[rigid-ion Morse (force field)] ZrGe3O8 (Cmmm): volume of the unit cell = 245.4 Å³, number of formula units Z = 2